When ordered Mg<sub>0.5</sub>Zn<sub>0.5</sub>O (P3m1) is calculated with PBE+D3(BJ), the unit cell volume (4 atoms) is 48.24 Å³.
When ReNbS<sub>2</sub>Se<sub>2</sub> (P3m1) is calculated with PBE+D3(BJ), the conventional cell volume (Z = 1) is 113.4 Å³.
When In<sub>2</sub>Al<sub>2</sub>PAsSb<sub>2</sub> (Cm) is calculated with LDA, the cell volume is 433.1 Å³ and the number of formula units Z is 2.
We ran PBE+U on FeBi<sub>2</sub>VO<sub>6</sub> (C2/c) and found that its unit-cell volume (Z = 4) is 520.8 Å³ and its volume per atom is 13.02 Å³.